Calculated properties

Task: estimate the HSE06 hybrid DFT result for CaCuGeO₄·H₂O (space group P2₁/c).
Answer: largest absolute integrated magnetization in any Cu atomic sphere 0.73 μ_B

Task: estimate the r2SCAN with HSE06 band edges result for interstitial H in Ba2SrWO6 (space group C2/m).
Answer: 0–0 transition energy for hole capture starting from charge state 0 3.79 eV, Franck-Condon shift dFC for capture of a hole by a center of charge 0 0.96 eV, avg. phonon energy (h⁺ capture at q = 0) 79 meV, classical NMP hole-capture barrier (initial charge state 0) 2.07 eV, PL peak position for radiative hole capture by the 0 charge state 2.83 eV and photoluminescence linewidth at 300 K for recombination of a valence-band hole with the defect in charge state 0 0.68 eV

Task: estimate the PET-OMAD-S (machine-learned potential) result for ordered Cd₀.₂₅Hg₀.₂₅Zn₀.₅Se₀.₁₂₅S₀.₈₇₅ (space group Pm).
Answer: mean atomic volume 22.4 Å³ per atom

Q: What does r2SCAN with HSE06 band edges give for a Be vacancy in CdBeGe₂P₄ (space group I-4) (in the growth environment that most promotes this defect) (remark: further charges may be stable)?
A: The formation energy at the VBM for charge state +1 is 1.38 eV, the formation energy at the VBM for charge state 0 is 1.55 eV, the formation energy at the VBM for charge state -1 is 2.50 eV and the formation energy at the VBM for charge state -2 is 2.97 eV.

Task: estimate the HSE06 hybrid DFT result for PdSe₂Cl₆ (space group C2/c).
Answer: calculated smallest direct gap 2.79 eV and calculated band gap including spin-orbit coupling 2.57 eV

Q: What does r2SCAN+rVV10 give for HfPu₃Tl₃S₈ (space group R-3m)?
A: The max. atomic-sphere spin moment ms is 4.71 μ_B.

Q: What does r2SCAN+U give for PaMnRa₂O₆ (space group I4/mmm)?
A: The E_hull is 0.0 meV/atom, the crystallographic density Dx is 8.86 g/cc and the formation energy per atom including spin-orbit coupling is -3.197 eV atom⁻¹.

Task: estimate the r2SCAN with HSE06 band edges result for a Co atom occupying an Y lattice site in Y₂C₃O₉ (space group I2₁3) (in the growth environment that most promotes this defect) (remark: further charges may be stable).
Answer: defect formation energy E^f for a mid-gap Fermi level 0.46 eV

Q: What does r2SCAN meta-GGA give for TiMn2Pt8 (space group C2/m)?
A: The plasma energy ħω_p is 2.17 eV, the root-mean-square Fermi velocity is 1.94 ×10⁵ m/s, the ρ0 × λ is 23.3 ×10⁻¹⁶ Ω m², the lowest plasma frequency ωp is 2.09 eV, the maximum plasma energy ħω_p is 2.22 eV and the ρλ along the most favorable axis is 20.8 ×10⁻¹⁶ Ω m².

Task: estimate the r2SCAN meta-GGA result for Fe2P-type Pd₂Si.
Answer: mean atoms-in-molecules (AIM) charge on Pd -0.39 e and mean atoms-in-molecules (AIM) charge on Si 0.77 e

In the lab, AlNb2C (P63/mmc) shows a density of 6.44 g/cm³ (ceramic) and a = 3.1, c = 13.8 Å (MAX phase).
Q: What does r2SCAN meta-GGA give for AlNb₂C MAX phase?
A: The crystallographic density Dx is 6.412 g/cc, the mean NN distance is 2.355 Å, the lattice parameter a is 3.104 Å, the cell length c is 13.96 Å and the average Nb-site bond length (3 nearest neighbors) is 2.183 Å.

Q: What does r2SCAN meta-GGA give for AlInS₃ (space group P6₁)?
A: The mean atomic volume is 23.8 Å³ per atom.

Task: estimate the r2SCAN meta-GGA result for a Sc atom occupying a Zr lattice site (site 2 of 3) in ordered Hf₀.₅Zr₀.₅C (space group P3m1) (1 out of 9).
Answer: lattice parameter a 3.304 Å, cell length c 16.20 Å, average distance from the impurity site to the 6 nearest atoms 2.362 Å and ΔV_atom/V_atom -0.172 %

Q: What does DFT (PBEsol) give for ordered Sn₀.₄Si₀.₆ (space group Cm)?
A: The lowest Γ-point phonon frequency excluding acoustic modes (imaginary reported as negative) is 28.95 1/cm.

Q: What does r2SCAN with HSE06 band edges give for W₂Ag₃Na₃O₆F₆ (space group R-3) (remark: only lower bounds)?
A: The n-type doping limit below the CBM is 2.15 eV.

Q: What does r2SCAN+rVV10 give for Ta₂HfO₇ (space group P2₁/c)?
A: The mean atomic volume is 11.7 Å³ per atom.

Task: estimate the a photodiode's simulation (drift-diffusion, with HSE06's gap and AMSET on r2SCAN's bands) result for high-temperature clinoenstatite (MgSiO3) (space group C2/c).
Answer: quantum efficiency η at λ = 248 nm 0.00 %

Task: estimate the r2SCAN+U result for MnBi₂SbO₈ (space group Cmmm).
Answer: fractional change in magnetic moment per fractional change in volume 0.54

Task: estimate the r2SCAN meta-GGA result for the 193Ir Mössbauer spectrum of Ti2IrPd (space group Fm-3m).
Answer: Ir Mössbauer isomer shift with respect to iridium metal 2.20 mm/s and quadrupole splitting (QS) at the Ir site 0.00 mm/s

Task: estimate the HSE06 hybrid DFT result for the (11-20) surface of CuAg₂Co (space group R3m) (film 8.1 angstroms in thickness).
Answer: net magnetic moment μ 0.50 μB per atom

Q: What does HSE06 + SOC give for HgBeSe2 (space group I-42d)?
A: The undoped electrical conductivity over relaxation time along the a axis at 900 K is 8.3e-05 ×10¹⁸ per Ω m s and the undoped conductivity σ along lattice vector c divided by scattering time τ at 900 K is 6.7e-05 ×10¹⁸ per Ω m s.

Task: estimate the r2SCAN meta-GGA result for In₇Ir₂La (space group I4/mmm).
Answer: N(EF) with SOC 0.52 per eV per atom

Q: What does r2SCAN+rVV10 give for a-IGZO (In:Ga:Zn = 51:34:15) (remark: a learned potential made the glass)?
A: The dens. is 6.250 g/cc, the elastic modulus (E) is 110.023 GPa, the average number of nearest neighbors per cation is 5.081, the mean bond distance is 2.056 Å and the formation energy E_f is -1.827 eV atom⁻¹.

Task: estimate the r2SCAN meta-GGA result for Sr4Nb2O9 (space group Immm).
Answer: electron band mass 1.10 m₀

Q: What does r2SCAN+rVV10 give for DyCl3 (space group Cmcm) (at 300 K)?
A: The median velocity of phonons carrying heat along the worst-conducting direction is 1.3 km s⁻¹ and the median τ of heat-carrying phonons along the direction of lowest κ is 27 ps.

Q: What does r2SCAN+rVV10 give for TiCrBa₂Se₆ (space group P-3m1)?
A: The Ba 5p orbital occupancy per atom is 6.0, the DOS-weighted average of E − EF over occupied Ba 5p states is -12.98 eV, the Cr 3d orbital occupancy per atom is 4.8, the DOS-weighted average of E − EF over occupied Cr 3d states is -2.06 eV, the Ti 3d orbital occupancy per atom is 2.7 and the DOS-weighted average of E − EF over occupied Ti 3d states is -2.59 eV.

Q: What does r2SCAN meta-GGA give for the (10-1) surface of HP2-SiS₂ (space group P2₁/c) (Si-terminated, with 4 S beneath, from the bulk band edges)?
A: The conduction band minimum below the vacuum level is 4.02 eV.

Task: estimate the r2SCAN meta-GGA result for a pair made of a Ga atom occupying a Hf lattice site and an Y atom occupying a Zr lattice site in ordered Hf₀.₅Zr₀.₅O₂ (space group Pc) (atomically ordered alloy) (remark: Ga_Hf–Y_Zr(-4) can rearrange into a lower defect; some electrons of Ga_Hf–Y_Zr(-4) may be the host's own; the host may rearrange around Ga_Hf–Y_Zr(-4)).
Answer: metastable ε(4-/3-) − Ev 4.56 eV

Q: What does DFT (PBEsol) give for Mn4AuSn5 (space group P4/mmm)?
A: The crystallographic density Dx is 9.473 g/cc, the mean NN distance is 2.810 Å, the lattice parameter a is 3.332 Å, the cell length c is 15.95 Å and the Mn-site bond distance averaged over the first neighbor shell is 2.974 Å.

Task: estimate the r2SCAN meta-GGA result for a-Hf₁₂.₈Ta₇.₄Te₁₁.₉O₆₇.₉ (remark: a learned potential made the glass).
Answer: total dielectric constant (electronic + ionic) 18.837

Task: estimate the r2SCAN meta-GGA result for Ga3AlN4 (space group Cm).
Answer: mean Ga Bader volume 9.1 Å3, mean Al Bader volume 3.9 Å3 and mean N Bader volume 14.4 Å3

Task: estimate the r2SCAN+rVV10 result for ScSbS3 (space group P21/m) (at 300 K).
Answer: cutoff frequency for 50% of the phonon heat transport in 100 nm grains 57 1/cm and cutoff frequency for 90% of the phonon heat transport in 100 nm grains 180 1/cm